Formula, Case, Theory, Remark, Metastable transition level above valence band (-2/-3) [eV]
monoclinic HfO2, complex formed by a Li interstitial defect and a Hf-site vacancy, DFT (r2SCAN), the atom fills the vacancy, 0.67